| Compound | Symmetry | Method | Remark | Total spin moment [μB/formula unit] |
|---|---|---|---|---|
| Sm₂Si₂O₇ | P2₁/c, No. 14 | r2SCAN | 4f moments left out | 0.00 |
| Fe₃CoB₄ | Imm2, No. 44 | PBEsol | another spin order may be lower | 4.05 |